{"formula": "cubic gallium arsenide", "case": "Zn dopant on a Ga site neighboring a Zn dopant on a Ga site", "xc": "HSE06", "remark": "shallow levels aren't counted", "highest stable charge [e]": -1, "lowest stable charge [e]": -2}
{"formula": "wurtzite gallium nitride", "sg": "P63mc", "case": "Ca dopant on a Ga site", "xc": "HSE06", "remark": "shallow levels aren't counted", "highest stable charge [e]": 1, "lowest stable charge [e]": -1}